Calculated properties

the study of a defect in DD-RSH-CAM (with r2SCAN's lattice and size correction) predicts that Hᵢ in orthorhombic CaTiO₃ has a H⁺ interstitial formation energy for EF at the top of the valence band (DD-RSH-CAM, chemical potential set by H₂ gas) of -2.53 eV.